Simulation summary

[r2SCAN] Sr2GeO4 (I4/mmm): rms displacement along one axis at 0 K (Sr) = 0.037 Å, rms displacement along one axis at 0 K (Ge) = 0.032 Å, rms displacement along one axis at 0 K (O) = 0.056 Å
[r²SCAN+rVV10] BaHI (P4/nmm): rms displacement along one axis at 0 K (Ba) = 0.041 Å, rms displacement along one axis at 0 K (H) = 0.151 Å, rms displacement along one axis at 0 K (I) = 0.045 Å
[r2SCAN] NdPS (Pnma): rms displacement along one axis at 0 K (Nd) = 0.034 Å, rms displacement along one axis at 0 K (P) = 0.050 Å, rms displacement along one axis at 0 K (S) = 0.049 Å
[r²SCAN+rVV10] HgP₂ (R3m): rms displacement along one axis at 0 K (Hg) = 0.054 Å, rms displacement along one axis at 0 K (P) = 0.054 Å
[r2SCAN] Zr₂CuGe₄ (Cmcm): rms displacement along one axis at 0 K (Zr) = 0.034 Å, rms displacement along one axis at 0 K (Cu) = 0.043 Å, rms displacement along one axis at 0 K (Ge) = 0.039 Å
[r2SCAN] BaMg3GeN4 (Cm): rms displacement along one axis at 0 K (Ba) = 0.036 Å, rms displacement along one axis at 0 K (Mg) = 0.050 Å, rms displacement along one axis at 0 K (Ge) = 0.035 Å, rms displacement along one axis at 0 K (N) = 0.055 Å
[r²SCAN+rVV10] Sn3F8 (P21/c): rms displacement along one axis at 0 K (Sn) = 0.040 Å, rms displacement along one axis at 0 K (F) = 0.069 Å
[r²SCAN+rVV10] YMnInSe₃ (P2₁/m): rms displacement along one axis at 0 K (Y) = 0.043 Å, rms displacement along one axis at 0 K (Mn) = 0.052 Å, rms displacement along one axis at 0 K (In) = 0.058 Å, rms displacement along one axis at 0 K (Se) = 0.046 Å